Crystal, Symmetry, Method, Conventional cell volume [Å³], Number of atoms in the cell
Mo₄Ir₅Ge, "Pmma, #51", DFT-r2SCAN, 292.8, 20